{"formula": "rhombohedral Al3B2P3Sb2", "sg": "R3m, #160", "xc": "BLYP", "electronic density of states near the Fermi level (within about 0.2 eV) [states/eV per atom]": 0.113}
{"formula": "tetragonal SnAl2Rb2Si", "sg": "P4mm, #99", "xc": "r2SCAN", "N_3p(E_F) of Al in states/(eV·Al atom)": 0.081, "N_5s(E_F) of Sn in states/(eV·Sn atom)": 0.006, "N_5p(E_F) of Sn in states/(eV·Sn atom)": 0.35, "N_3p(E_F) of Si in states/(eV·Si atom)": 0.23}
{"formula": "monoclinic C14H12O2Se", "sg": "C2/c, #15", "xc": "r²SCAN+rVV10", "average electron effective mass [m_0]": 4.10}
{"formula": "CrRh3", "sg": "P-6m2", "case": "(0001) surface", "xc": "r2SCAN", "surface energy γ [J/m²]": 1.85}
{"formula": "orthorhombic ZnErCsSe3", "sg": "Cmcm, #63", "case": "Mn(Zn) defect, Δμ at the growth limit of lowest defect ΔH_f", "xc": "r²SCAN+rVV10 with HSE06 band edges", "formation energy at the VBM for charge state -1 [eV]": 2.67, "formation energy at the VBM for charge state -2 [eV]": 6.01}
{"formula": "orthorhombic Ba2GeS3F2", "sg": "Pnma, #62", "case": "600 K", "xc": "r2SCAN", "lattice contribution to the thermal conductivity [W m⁻¹ K⁻¹]": 1.4, "lattice thermal conductivity κ_pure of isotopically pure material [W m⁻¹ K⁻¹]": 1.4, "lattice thermal conductivity including grain-boundary scattering (100 nm grains) [W m⁻¹ K⁻¹]": 1.1, "phonon thermal diffusivity D_ph [mm²/s]": 0.81, "C_V per unit volume [MJ/(m³ K)]": 1.76, "heat-capacity-weighted mean anharmonic linewidth relative to frequency (%)": 4.5}
{"formula": "tetragonal CdAg2GeTe4", "sg": "I-4, #82", "case": "300 K", "xc": "r²SCAN+rVV10", "frequency ω at which the normalized cumulative κ_L of 100 nm grains reaches 50% [1/cm]": 29, "frequency ω at which the normalized cumulative κ_L of 100 nm grains reaches 90% [1/cm]": 81}
{"formula": "Y2Ni4RhGe3", "sg": "P-4m2", "xc": "r2SCAN", "EFG tensor eigenvalue V_zz for Y [×10²¹ V/m²]": -1.77, "yttrium electric field gradient (EFG) asymmetry parameter": 0.58, "EFG tensor eigenvalue V_zz for Rh [×10²¹ V/m²]": -1.67, "rhodium electric field gradient (EFG) asymmetry parameter": 0.00}
{"formula": "V4Ru5In", "sg": "P4/mmm", "xc": "r2SCAN", "logarithmic derivative of the magnetic moment with respect to volume": 2.80, "bulk modulus under hydrostatic loading [GPa]": 222}
{"formula": "half-Heusler CoZrAs", "xc": "r2SCAN", "elastic shear modulus [GPa]": 89.9, "tensile modulus [GPa]": 228, "Poisson's ratio": 0.27, "density [g/cm^3]": 7.65, "bulk modulus under hydrostatic loading [GPa]": 163, "Ranganathan–Ostoja-Starzewski anisotropy index": 0.05}
{"formula": "triclinic C19H16FeOS", "sg": "P1, #1", "xc": "r²SCAN+rVV10", "average volume of iron atoms by Bader partitioning [Å³]": 10.2, "average volume of hydrogen atoms by Bader partitioning [Å³]": 6.5, "average volume of carbon atoms by Bader partitioning [Å³]": 10.5, "average volume of oxygen atoms by Bader partitioning [Å³]": 14.0, "average volume of sulfur atoms by Bader partitioning [Å³]": 26.0}
{"formula": "monoclinic Zr3O3N2", "sg": "Cm, #8", "xc": "r2SCAN", "remark": "signs depend on the cell's orientation", "r23 Pockels coefficient [pm/V]": -2.30, "r53 Pockels coefficient [pm/V]": 2.15, "r31 Pockels coefficient [pm/V]": 1.51, "r62 Pockels coefficient [pm/V]": -1.45, "r11 Pockels coefficient [pm/V]": -1.34, "r42 Pockels coefficient [pm/V]": -1.33}
{"formula": "monoclinic SnGe", "sg": "Cm, #8", "xc": "HISS", "calculated band gap [eV]": 0.00}
{"formula": "monoclinic SnRu6Ta5", "sg": "P2/m, #10", "xc": "r2SCAN", "ω_p [eV]": 3.18, "rms electron group velocity at E_F [×10⁵ m/s]": 3.36, "ρ_0λ product [×10⁻¹⁶ Ω m²]": 17.7, "ω_p,min [eV]": 2.33, "maximum Drude plasma frequency [eV]": 3.69, "ρλ product along the best axis [×10⁻¹⁶ Ω m²]": 14.7}
{"formula": "triclinic WMn2Se4", "sg": "P1, #1", "xc": "r2SCAN", "Mn-projected mean phonon frequency [1/cm]": 192, "W-projected mean phonon frequency [1/cm]": 135, "Se-projected mean phonon frequency [1/cm]": 152}
{"formula": "monoclinic Cu2Ag8Mn", "sg": "C2/m, #12", "xc": "r2SCAN", "average Ag-site bond length (12 nearest neighbors) [Å]": 2.845}